Computed values

Cd4Mg2S3Se3 (space group P2/m, monoclinic) was studied in SevenNet-0 (machine-learned potential), where its unit cell volume equals 258.1 Å³ and its number of atoms in the cell equals 12.